Computed values

When C2/m Pt3Si(110) on P-3m1 La2O2S(0001) is calculated with r2SCAN+rVV10, the minimum atom–atom distance between film and substrate is 1.69 Å and the interface dipole Δ is 2.12 eV.

We ran r2SCAN+rVV10 on the cubic ScPd3(100)/monoclinic Rb2PaF7(11-1) interface and found that its minimum atom–atom distance between film and substrate is 2.04 Å and its interface dipole Δ is 0.618 eV.

When the cubic yttrium dihydride (111)/cubic germanium(111) interface is calculated with r2SCAN+rVV10, the minimum atom–atom distance between film and substrate is 2.68 Å and the interface dipole Δ is -1.72 eV.

When the cubic carbon(110)/monoclinic copper germanium sulfide (010) interface is calculated with r2SCAN+rVV10, the minimum atom–atom distance between film and substrate is 1.83 Å.

We ran r2SCAN+rVV10 on the hexagonal SrPd5(11-21)/orthorhombic disilicon dinitride oxide (110) interface and found that its minimum atom–atom distance between film and substrate is 2.13 Å and its interface dipole Δ is -1.18 eV.

When Pm-3m RuAl(100) on R-3m LaCuO2(01-12) is calculated with r2SCAN+rVV10, the minimum atom–atom distance between film and substrate is 2.03 Å and the interface dipole Δ is 1.08 eV.

We ran r2SCAN+rVV10 on the tetragonal TiAlN2(001) [rock salt (100)]/orthorhombic gold(III) oxide (010) interface and found that its minimum atom–atom distance between film and substrate is 1.67 Å and its interface dipole Δ is -4.74 eV.

When Im-3m Mo(110) on C2/c Ta2O5(110) is calculated with r2SCAN+rVV10, the minimum atom–atom distance between film and substrate is 2.21 Å and the interface dipole Δ is 0.93 eV.